Simulation summary

Q: What does PBEsol give for Au2ZnSiS3Se (space group Cm) (remark: doubtful: it relaxed to a cell whose proportions differ from the given one's by over 8%)?
A: The electron effective mass is 0.44 m_0.

Task: estimate the r²SCAN result for Ca1 Cd1 Pd1 (space group #62).
Answer: T_c (μ* = 0.10) 0.00 K and T_c (μ* = 0.16) 0.00 K

Task: estimate the r²SCAN result for MnGe13Si17P (space group Pm).
Answer: hull distance 53 meV per atom, cohesive energy per atom 4.24 eV/atom and ρ 3.70 g/cc

Task: estimate the r2SCAN+rVV10 result for Ca1 Cl6 In1 Rb1 (space group #163).
Answer: centroid of the occupied Cl 3p PDOS (E_VBM = 0) -0.83 eV